First-principles data

DFT-r2SCAN gives SrIr3Al2 in P6/mmm a unit cell volume of 105.7 Å³ and a number of atoms in the cell of 6.

DFT-PBE gives CoB in P2_13 a unit cell volume of 63.60 Å³ and a number of atoms in the cell of 8.

RPBE gives B1 TiC a unit cell volume of 82.98 Å³, a number of atoms in the cell of 8 and a volume per atom of 10.37 Å³.

r2SCAN+SOC gives Tl2Ga3P3S3 in Pm a unit cell volume (Z = 1) of 259.5 Å³ and a volume per atom of 23.59 Å³.

DFT-r2SCAN gives Cd4Zn2S3Te3 in Cm a unit cell volume of 666.5 Å³ and a number of formula units Z of 2.

DFT-HSE06 predicts that NiCm2HfAs2F4 in P3m1 has a unit cell volume (10 atoms) of 159.0 Å³.

DFT-r2SCAN predicts that LaSc3Si3 in P21/c has a unit cell volume (56 atoms) of 1183 Å³.

SevenNet-0 (machine-learned potential) gives trigonal Mg3Sb2 a unit cell volume (5 atoms) of 133.4 Å³.

DFT-PBE predicts that KTaSe3 in Pm-3m has a unit cell volume (Z = 1) of 133.7 Å³ and a volume per atom of 26.74 Å³.

rev-vdW-DF2 gives h-BN in P6_3/mmc a unit cell volume of 35.97 Å³, a number of formula units Z of 2 and a volume per atom of 8.993 Å³.

DFT-HSE06 gives Zn4S3Te in I-42m a unit cell volume of 351.5 Å³ and a number of formula units Z of 2.

r2SCAN+rVV10 gives TaNb2WS8 in Cm a unit cell volume of 459.8 Å³ and a number of formula units Z of 2.

DFT-r2SCAN gives Co5IrNi3 in P31m a unit cell volume (Z = 1) of 100.4 Å³.

r2SCAN+rVV10 gives Ti2SbSe2 in R-3m a unit cell volume (hexagonal axes) of 334.5 Å³, a number of atoms in the cell of 15 and a volume per atom of 22.30 Å³.

r2SCAN+rVV10 gives low-temperature orthorhombic ammonia borane (NH3BH3) a unit cell volume (Z = 2) of 121.8 Å³.

r2SCAN+rVV10 gives Ba2GdAg5Se6 in C2/m a unit cell volume (Z = 2) of 710.6 Å³.

PET-MAD-S 1.6 (machine-learned potential) predicts that K2Na3Br5 in I4/mmm has a unit cell volume of 608.7 Å³ and a number of formula units Z of 2.

TPSS gives YbPt in Pm-3m a unit cell volume (2 atoms) of 38.71 Å³.

PET-OMat-S (machine-learned potential) predicts that TiW2 in P-3m1 has a unit cell volume (3 atoms) of 48.39 Å³ and a volume per atom of 16.13 Å³.

DFT-r2SCAN gives ZrTiF6 in Fm-3m a unit cell volume of 552.6 Å³ and a number of formula units Z of 4.

DFT-r2SCAN predicts that ordered Hg0.25Mg0.75Te in P-43m has a unit cell volume of 273.6 Å³ and a number of atoms in the cell of 8.

AM05 gives CuGe2P3 in Imm2 a unit cell volume of 232.6 Å³ and a number of atoms in the cell of 12.

DFT-r2SCAN predicts that Rb2OsNbO6 in Fm-3m has a unit cell volume of 507.6 Å³, a number of formula units Z of 4 and a volume per atom of 12.69 Å³.

AM05 predicts that rock-salt ZrN in Fm-3m has a unit cell volume (8 atoms) of 94.16 Å³.